According to r2SCAN, Pd₂InAl (Fm3̄m) has a volume of the conventional unit cell of 254.2 Å³ and a number of formula units Z of 4.
According to SevenNet-0 (machine-learned potential), AgIn12Bi6 (R-3) (remark: doubtful: it relaxed to a cell whose proportions differ from the given one's by over 8%) has a volume of the conventional unit cell (hexagonal axes) of 1693 Å³, a number of formula units Z of 3 and a volume per atom of 29.70 Å³.